Computed values

1. TiAg3 [P63/mmc]: PBEsol+DMFT Sommerfeld coefficient γ 21.452 mJ/(mol K²)
2. intermetallic Rh₃Co₃Al₂ [#6]: PBEsol+DMFT Sommerfeld coefficient γ 151.60 mJ/(mol K²)
3. TiB₃N₄ [#6]: PBEsol+DMFT Sommerfeld coefficient γ 4.832 mJ/(mol K²)
4. intermetallic WIrCoCu [#216]: PBEsol+DMFT Sommerfeld coefficient γ 20.584 mJ/(mol K²)
5. BaCu₃O₄ (barium copper oxide) [#65], biaxial ε∥ = +2%, (010) plane: PBEsol+DMFT Sommerfeld coefficient γ 24.608 mJ/(mol K²)
6. HfNbTa₂C₄ (hafnium niobium tantalum carbide) [#10]: PBEsol+DMFT Sommerfeld coefficient γ 5.888 mJ/(mol K²)
7. Rh₆Al₂B (rhodium aluminum boride) [#225], (111) surface plane, 4.5 Å thick: PBEsol+DMFT Sommerfeld coefficient γ 53.100 mJ/(mol K²)
8. intermetallic Zr₅Nb₃ [#123]: PBEsol+DMFT Sommerfeld coefficient γ 38.152 mJ/(mol K²)
9. intermetallic Tb₂Ni₂Sn [#127]: PBEsol+DMFT Sommerfeld coefficient γ 8.000 mJ/(mol K²)
10. FeAlGe (iron aluminum germanide) [#107]: PBEsol+DMFT Sommerfeld coefficient γ 25.446 mJ/(mol K²)
11. HfNb₃P₄ (hafnium niobium phosphide) [#221]: PBEsol+DMFT Sommerfeld coefficient γ 13.184 mJ/(mol K²)
12. intermetallic RuPdGaAl [#216]: PBEsol+DMFT Sommerfeld coefficient γ 3.660 mJ/(mol K²)